DFT results

r²SCAN run on NiAs-type SnCu [P63/mmc, No. 194] finished: unit-cell volume = 74.34 Å³, number of formula units Z = 2
HSE run on Mn5Ta4O15 [P3c1, No. 158] finished: volume of the unit cell (Z = 2) = 547.2 Å³
revPBE+D3 run on α-ThSi2-type LaSi2 [I41/amd, No. 141] finished: volume of the conventional unit cell (Z = 4) = 246.1 Å³
GGA-PBEsol run on MgYNO [Pmc21] finished: cell volume (Z = 2) = 113.5 Å³, volume per atom = 14.18 Å³
r²SCAN+U run on Mn2FeGaO6 [P1, No. 1] finished: unit cell volume (10 atoms) = 101.4 Å³, volume per atom = 10.14 Å³
r²SCAN run on NaIr2As2 [I4/mmm, No. 139] finished: conventional cell volume = 198.1 Å³, number of atoms in the cell = 10, volume per atom = 19.81 Å³
PET-MAD-S 1.6 (machine-learned potential) run on ZrNbW4Cr2N4 [I4mm, No. 107] finished: volume of the unit cell (24 atoms) = 282.2 Å³
PET-MAD-S 1.6 (machine-learned potential) run on Ag2In2Te3S [C2, No. 5] finished: unit-cell volume = 501.1 Å³, number of atoms in the cell = 16, volume per atom = 31.32 Å³
GGA-PBEsol run on chalcopyrite CuAlSe2 finished: cell volume (16 atoms) = 340.4 Å³
rev-vdW-DF2 run on Cs2Nb2TeSSe4 [P1, No. 1] finished: conventional cell volume (10 atoms) = 335.1 Å³
r²SCAN run on Fe2(NH3)2N3H3 [R32, No. 155] finished: unit cell volume (hexagonal axes, 48 atoms) = 451.7 Å³
SevenNet-l3i5 (machine-learned potential) run on MoAu5 [P2/m, No. 10] finished: unit cell volume (6 atoms) = 107.9 Å³
r²SCAN run on RbNaCdO2 [C2/c, No. 15] finished: volume of the conventional unit cell = 359.1 Å³, number of formula units Z = 4
SevenNet-0+D3(BJ) (machine-learned potential) run on In2SiGeO7 [Imma, No. 74] finished: unit cell volume (44 atoms) = 451.6 Å³
SG4 run on Cd2Hg3STe4 [Cm, No. 8] finished: unit cell volume = 647.6 Å³, number of atoms in the cell = 20
MS1 run on CuPdNi2Ge2 [P4mm, No. 99] finished: unit cell volume (6 atoms) = 78.64 Å³
optB88-vdW run on MoMn2Pt [P4/mmm, No. 123] (remark: doubtful) finished: cell volume = 53.34 Å³, number of formula units Z = 1, volume per atom = 13.34 Å³
HSE run on ZrTiV3Pt [R3m] finished: volume of the unit cell (hexagonal axes) = 280.7 Å³, number of formula units Z = 3
GGA-PBEsol run on Mn2RuPtAs2 [Pmn21, No. 31] finished: unit cell volume (12 atoms) = 173.8 Å³
GGA-PBEsol run on MgZnO2 [Pmc21, No. 26] finished: unit cell volume = 94.85 Å³, number of atoms in the cell = 8, volume per atom = 11.86 Å³
r²SCAN run on TmAc2ScS6 [P21/c] finished: unit-cell volume = 497.0 Å³, number of formula units Z = 2, volume per atom = 24.85 Å³
r²SCAN+rVV10 run on Mg2CrBi [P4mm] finished: unit-cell volume = 1724 Å³, number of atoms in the cell = 80
r²SCAN+D4 run on V2W2O11 [P-1, No. 2] finished: unit cell volume (Z = 1) = 202.9 Å³, volume per atom = 13.53 Å³
rev-vdW-DF2 run on NbO3 [P21/m, No. 11] finished: volume of the unit cell (8 atoms) = 82.70 Å³, volume per atom = 10.34 Å³
r²SCAN run on Mg2Pt5Cu [I4/mmm, No. 139] finished: unit cell volume (16 atoms) = 237.1 Å³
r²SCAN run on LuSc(BO3)2 [R-3] finished: unit-cell volume (hexagonal axes, 30 atoms) = 318.6 Å³
rSCAN run on Hf2C [P-31m, No. 162] finished: unit cell volume (9 atoms) = 144.2 Å³
r²SCAN run on Cu3As2O8 [P-1, No. 2] (remark: not the ground state) finished: cell volume (Z = 1) = 154.0 Å³, volume per atom = 11.84 Å³
GGA-PBEsol run on Ag2InGaTe4 [I-42m, No. 121] finished: volume of the conventional unit cell = 502.3 Å³, number of formula units Z = 2
vdW-DF3-opt2 run on Sr4MgZnAl2In4 [P1, No. 1] finished: conventional cell volume = 328.3 Å³, number of atoms in the cell = 12
r²SCAN run on BaSbO3 [R-3] finished: unit cell volume (hexagonal axes, 30 atoms) = 457.8 Å³
SevenNet-l3i5+D3(BJ) (machine-learned potential) run on Ca2Cu4SeS3 [Cm] finished: unit cell volume = 341.2 Å³, number of formula units Z = 2